Computed values

YMnGe3 (yttrium manganese germanide) in No. 194 was studied in DFT (r2SCAN), where its reflectance trough wavelength equals 490 nm and its R_min at the reflectivity dip equals 51 %.
SrTaRuAs2 (strontium tantalum ruthenium arsenide) in No. 119 was studied in DFT (r2SCAN), where its reflectance trough wavelength equals 620 nm and its R_min at the reflectivity dip equals 36 %.
intermetallic Y3Ir in No. 62 was studied in DFT (r2SCAN), where its reflectance trough wavelength equals 470 nm and its R_min at the reflectivity dip equals 43 %.
Sr3Rh2Pd2As4 in P-3m1 was studied in DFT (r2SCAN), where its reflectance trough wavelength equals 710 nm and its R_min at the reflectivity dip equals 35 %.
Within DFT (r2SCAN), CsCl-type MgY is found to have a reflectance trough wavelength of 510 nm and a R_min at the reflectivity dip of 51 %.
Within DFT (r2SCAN), LuRh3C (lutetium rhodium carbide) in No. 221 is found to have a reflectance trough wavelength of 740 nm and a R_min at the reflectivity dip of 48 %.
Within r²SCAN+rVV10, TaTe2 (tantalum telluride) in No. 12 is found to have a reflectance trough wavelength of 610 nm and a R_min at the reflectivity dip of 36 %.
Within r²SCAN+rVV10, HgPtCl5 (mercury platinum chloride) in No. 15 is found to have a reflectance trough wavelength of 640 nm and a R_min at the reflectivity dip of 14 %.